compound & symmetry & case & method & remark & result \\
\hline
trigonal Na₁₄Mg₂O₉ & P3̄, No. 147 & - & r²SCAN + spin-orbit coupling & - & spin splitting ΔE_VB 0.00 meV; spin-splitting parameter α of the valence band 0.00 eV Å; spin splitting of the conduction band 0.00 meV; spin-splitting parameter α of the conduction band 0.00 eV Å \\
tetragonal La₂Pt₆AlB & I4mm, No. 107 & - & r²SCAN & - & bulk elastic modulus 150 GPa \\
orthorhombic Cd₂OS & Cmc2₁, No. 36 & - & r²SCAN & - & vibrational frequency with the highest IR intensity 190 cm-1; integrated intensity of the strongest infrared absorption band 308 km/mol; sum of IR intensities 2002 km/mol; highest LO frequency of the IR-active modes 512 cm-1 \\
YLuV2O8 & I-4 & - & HSE & without LO-TO splitting & ω_max(Γ) 875 cm-1 \\
orthorhombic LaMg₂VN₄ & Pmn2₁, No. 31 & at 600 kelvin & r²SCAN & - & κ_lat 3.6 W/(m K); k_L (no isotope scattering) 3.7 W/(m K); lattice thermal conductivity κ_L for 100 nm grains 2.8 W/(m K); lattice thermal diffusivity 1.3 mm²/s; isochoric heat capacity Cv 2.70 MJ/(m³ K); specific-heat-weighted anharmonic phonon linewidth in percent of frequency 2.9 \\
orthorhombic PbMg₄Se₅ & Imm2, No. 44 & - & GGA-PBEsol & - & Debye characteristic temperature from elastic data 137.8 K \\
monoclinic Pr₂TaNbO₈ & C2, No. 5 & - & r²SCAN, at 300 K with vibrations & - & equilibrium volume at room temperature (r2SCAN + phonons) 13.80 Å^3/atom \\
tetragonal Mn₂C & I4/mcm, No. 140 & in the Mn₂B lattice & LDA & - & D(E) averaged from about 0.2 eV below to about 0.2 eV above E_F 1.356 states/eV per atom; spin polarization ratio near the Fermi energy 6.98 %; max. atomic spin moment m_s 0.114 Bohr magnetons \\
BiRuO4 & Pc & at 300 K & r²SCAN & - & median v_g of heat-carrying phonons along the direction of lowest κ 1.2 km/s; median heat-carrier lifetime in the least thermally conductive direction 4.4 ps \\
trigonal La₂GeAt₂ & P3̄m1, No. 164 & - & r²SCAN+rVV10 & - & m_h* (ab plane) 0.82 m0; m_h* (∥ c) 10 m0 \\
monoclinic Sc₂OCl₂ & C2/m, No. 12 & - & r²SCAN+rVV10 & - & CBM effective mass 6.10 m0 \\
tetragonal Sr₂GaNbO₆ & I4/m, No. 87 & holes & r²SCAN + spin-orbit coupling & - & Seebeck coefficient α for a doping density of 1e+18/cm³ at 600 K 802 μV K⁻¹; Seebeck coefficient α for a doping density of 1e+19/cm³ at 600 K 604 μV K⁻¹; Seebeck coefficient α for a doping density of 1e+20/cm³ at 600 K 406 μV K⁻¹; Seebeck coefficient α for a doping density of 1e+21/cm³ at 600 K 212 μV K⁻¹ \\